r²SCAN run on Mn₅Si₂(110) (space group P4₁2₁2), outermost layer Mn₈Si₂, subsurface Mn finished: on-site magnetic moment μ of the outermost Mn atoms = 3.91 Bohr magnetons
r²SCAN+rVV10 shifted to the HSE06 gap run on MnSbTe2I (space group C2/m) finished: n(0) = 3.51, clamped-ion dielectric permittivity ε(∞) = 12.3, optical constant n at 589 nm = 4.79, long-wavelength Δn = 0.671, 589 nm birefringence = 1.816, optical absorption edge at 1 μm⁻¹ (direct transitions only) = 1.80 eV
r²SCAN run on SrZr₃N₄ (space group P6₃/mmc) finished: interband imaginary permittivity ε″ at 0.5 eV = 8.8, interband imaginary permittivity ε″ at 0.75 eV = 5.3, interband imaginary permittivity ε″ at 1 eV = 28, interband imaginary permittivity ε″ at 1.25 eV = 18, interband imaginary permittivity ε″ at 1.5 eV = 12, interband imaginary permittivity ε″ at 2 eV = 1.4
r²SCAN+U run on NiRuTeO₆ (space group P-31c) finished: calculated Eg (insulating spin channel) = 2.33 eV
r²SCAN with HSE06 band edges run on Ba3Nb2O2(PO4)4 (space group P-1), F on O's site, site 2i at 0.23 0.57 0.6, in the growth that favours it most finished: energy of defect formation with the Fermi level at the gap centre = -0.57 eV
r²SCAN+rVV10 run on Pb₃Cd₂S₅ (space group I4/mmm), under biaxial strain of -1.5% in the (100) plane finished: hole eff. mass (directional harmonic avg.) = 0.241 m_0, E(ε) − E(0) = 4.061 meV per atom, average in-plane stress (σxx + σyy)/2 (tensile > 0) = -1.842 GPa
HSE06 run on ScVF7 (space group Cmcm) finished: size of the largest magnetic moment inside any vanadium atomic sphere = 0.75 Bohr magnetons
r²SCAN+rVV10 run on Fm-3m Pd(100) on R3c Ag3AsS3(11-20) finished: minimum atom–atom distance between film and substrate = 2.25 Å, interfacial dipole shift = 0.05 eV